Calculated properties

formula & symmetry & case & functional & result \\
\hline
AsRhTi & F-43m & uniaxially strained by -1% along [111] & HSE06 hybrid DFT & calculated lowest direct band-gap energy E_dir 2.491 eV; total energy per atom referenced to zero strain 1.302 meV/atom; tension-positive uniaxial stress -2.171 GPa \\
BiCl6KMg & P312 & at a pressure of 3 GPa & HSE06 hybrid DFT & calculated lowest direct band-gap energy E_dir 5.033 eV; median optical excitation energy 10.22 eV \\
GaBiTe2 & R-3m & - & HISS & calculated lowest direct band-gap energy E_dir 0.508 eV \\
Br3K2Tl (100) & Immm & 9.3 Å thin film & HSE06 hybrid DFT & calculated lowest direct band-gap energy E_dir 4.399 eV \\
Al2InP3 & Imm2 & at a pressure of 2 GPa & PBEsol+D3(BJ) & calculated lowest direct band-gap energy E_dir 1.522 eV \\
tetrabasic lead sulfate (O8Pb5S) & - & +2% biaxial (001) strain at constant perpendicular cell length & HSE06 hybrid DFT & calculated lowest direct band-gap energy E_dir 3.429 eV \\
GeHfO8Ti2 & P2/m & - & DD-r2SCANH & calculated lowest direct band-gap energy E_dir 3.711 eV \\
Zn4SSe3 & P-43m & at 4 GPa & DD-r2SCANH & calculated lowest direct band-gap energy E_dir 3.121 eV \\